First-principles data

Q: What does an estimate of Ce³⁺'s light (r2SCAN+U ΔSCF and a learned potential's force constants) give for LiSrCaMg2AlN4 in No. 11?
A: The Ce(III) luminescence Stokes shift (est.) is 0.21 eV and the estimated FWHM of each of the two Ce³⁺ emission bands at 300 K is 193 meV.

Task: estimate the HSE06 result for La2LuAlO6 in No. 148.
Answer: calculated bandgap 6.17 eV